{"compound": "AgSO3F", "space_group": "C2/m", "method": "r²SCAN+rVV10", "remark": "elastically unstable", "C46 [GPa]": 4.3}
{"compound": "MgPtGa2", "space_group": "Cmcm", "method": "r2SCAN meta-GGA", "C11 [GPa]": 139, "C12 [GPa]": 75.7, "C13 [GPa]": 110, "C22 [GPa]": 177, "C23 [GPa]": 77.3, "C33 [GPa]": 118}
{"compound": "C11H10Cl2N4OZn", "space_group": "Fdd2", "method": "r²SCAN+rVV10", "C44 [GPa]": 6.9, "C55 [GPa]": 4.5, "C66 [GPa]": 4.5}
{"compound": "Ba2Pd6ZnSi", "space_group": "R-3m", "method": "r2SCAN meta-GGA", "C11 [GPa]": 134, "C12 [GPa]": 68.1, "C13 [GPa]": 66.2, "C33 [GPa]": 123, "C44 [GPa]": 19.9, "C14 [GPa]": -8.6}
{"compound": "CuMoO4-III", "space_group": "P-1", "method": "r2SCAN meta-GGA", "C24 [GPa]": -15.3, "C25 [GPa]": -19.7, "C26 [GPa]": -57.0, "C34 [GPa]": -26.1, "C35 [GPa]": -53.5, "C36 [GPa]": -8.3}
{"compound": "BaRhIrGa2", "space_group": "I-4m2", "method": "r2SCAN meta-GGA", "C11 [GPa]": 159, "C12 [GPa]": 51.5, "C13 [GPa]": 37.0, "C33 [GPa]": 60.2, "C44 [GPa]": 41.1, "C66 [GPa]": 54.5}
{"compound": "AuSe2O5", "space_group": "C2/c", "method": "r²SCAN+rVV10", "C11 [GPa]": 54.4, "C12 [GPa]": 17.7, "C13 [GPa]": 12.1, "C22 [GPa]": 49.4, "C23 [GPa]": 22.1, "C33 [GPa]": 45.3}
{"compound": "Ti3Mn2Al", "space_group": "P4/mmm", "method": "r2SCAN meta-GGA", "C11 [GPa]": 312, "C12 [GPa]": 82.8, "C13 [GPa]": 104, "C33 [GPa]": 241, "C44 [GPa]": 63.8, "C66 [GPa]": 83.6}